| Formula | Symmetry | Theory | States at the Fermi level [per eV per atom] |
|---|---|---|---|
| Y4SbAsTe2 | P2/m, #10 | r2SCAN+rVV10 | 0.40 |
| Y3Mg3PtSi2 | P-62m | r²SCAN | 0.32 |
| La8Co3Au2 | C2/m | r²SCAN | 0.94 |
| Mg6In5Ga | Cmmm, #65 | r²SCAN | 0.37 |
| Rh4AuGa3 | P4/mmm, #123 | r²SCAN | 0.42 |
| Ta3Al2 | P4132, #213 | r²SCAN | 0.60 |
| Sr2SnSi | Amm2, #38 | r²SCAN | 0.32 |
| Ba2Cu5Ga4 | Fmmm, #69 | r²SCAN | 0.41 |
| Pt2ZrGa | Cmcm, #63 | r²SCAN | 0.26 |
| ZrNb2C2 | Immm, #71 | r²SCAN | 0.29 |
| CeNiSn | P63/mmc, #194 | r²SCAN | 1.12 |
| YPd3B | P4mm, #99 | r²SCAN | 0.20 |